Computed values

Crystal; Symmetry; Method; Result
ScZnCaNaSi4O12; C2, no. 5; r²SCAN; "unit cell volume 448.8 Å³; number of atoms in the cell 40"
CoFe7; P4/mmm, no. 123; r2SCAN+rVV10; "unit-cell volume 91.36 Å³; number of atoms in the cell 8"
AgLi2B2; R-3m, no. 166; r²SCAN; unit cell volume (hexagonal axes, 15 atoms) 176.5 Å³
HfMo2N2; Immm; r2SCAN+SOC; unit cell volume (10 atoms) 119.5 Å³
CrCoLa2O6; P21/c, no. 14; HSE; "cell volume 226.0 Å³; number of atoms in the cell 20"
HfAg2BaSe4; I222, no. 23; rev-vdW-DF2; "volume of the unit cell 449.7 Å³; number of atoms in the cell 16"
ScLi2CsI6; R-3, no. 148; r2SCAN+rVV10; cell volume (hexagonal axes, Z = 3) 1258 Å³
IrRh2Fe2LiO8; P43212, no. 96; r2SCAN+U; "unit cell volume 600.3 Å³; number of formula units Z 4"
tetragonal WO3; P4/ncc, no. 130; revTPSS; "volume of the conventional unit cell 221.7 Å³; number of formula units Z 4"
Sc3AsTe2; C2/m; r²SCAN; unit cell volume (Z = 4) 572.2 Å³
AlPd3; I4/mmm, no. 139; DFT-LDA; "unit cell volume 111.8 Å³; number of formula units Z 2"
TiTe2; I4/mmm; rVV10; "volume of the conventional unit cell (12 atoms) 315.6 Å³; volume per atom 26.30 Å³"
famatinite Ga0.75Al0.25As; -; PET-OMAD-S (machine-learned potential); unit cell volume (16 atoms) 364.6 Å³
Fe3Ni3Se8; C2/m; DFT-LDA; volume of the unit cell (Z = 2) 425.1 Å³
ordered CsLi2Sb0.5As0.5; Pmm2, no. 25; r2SCAN+rVV10; cell volume V (8 atoms) 230.9 Å³
RuTc5Sb; P4/mmm, no. 123; r²SCAN; volume of the unit cell (Z = 1) 114.4 Å³